1. MgFeAlO4 (Imma), neutral Mg vacancy, 28-atom cell: PBEsol+DMFT maximum long-time d-shell magnetic moment in the paramagnetic phase 4.693 Bohr magnetons, largest instantaneous d-shell magnetic moment 4.722 Bohr magnetons